DFT results

r2SCAN meta-GGA gives HfNbC2 (P-3m1) a volume of the conventional unit cell of 49.97 Å³ and a number of atoms in the cell of 4.

DFT (PBEsol) predicts that AlGaZnO4 (Imma) has a unit cell volume of 278.4 Å³ and a number of formula units Z of 4.

rev-vdW-DF2 predicts that TaNb2Se6H3 (Cm) has a unit cell volume of 409.3 Å³, a number of formula units Z of 2 and a volume per atom of 17.05 Å³.

optB88-vdW predicts that PdMgF6 (R-3) has a unit cell volume (hexagonal axes, 24 atoms) of 287.8 Å³.

r2SCAN meta-GGA predicts that CrFe2ScN (P4/mmm) has a conventional cell volume of 60.28 Å³ and a number of atoms in the cell of 5.

BEEF-vdW predicts that cubic BaZrO3 (Pm-3m) has a volume of the conventional unit cell (Z = 1) of 76.15 Å³ and a volume per atom of 15.23 Å³.

MACE-MPA-0 (machine-learned potential) gives Mn4Se3Te (Pmm2) a unit-cell volume of 167.7 Å³, a number of formula units Z of 1 and a volume per atom of 20.97 Å³.

r2SCAN meta-GGA gives Ca4HgSn2 (R-3m) a volume of the conventional unit cell (hexagonal axes) of 660.0 Å³, a number of atoms in the cell of 21 and a volume per atom of 31.43 Å³.

r2SCAN meta-GGA predicts that BiScO4 (P2/c) has a volume of the unit cell of 151.4 Å³ and a number of formula units Z of 2.

PBE+U gives Li2MnNiO4 (Imma) a cell volume of 284.5 Å³ and a number of formula units Z of 4.

r2SCAN+U+rVV10 predicts that Rb2VBr4 (I4/mmm) has a cell volume V of 463.4 Å³ and a number of formula units Z of 2.

mBEEF gives Ir3Te2 (R32) a cell volume (hexagonal axes) of 289.6 Å³, a number of atoms in the cell of 15 and a volume per atom of 19.31 Å³.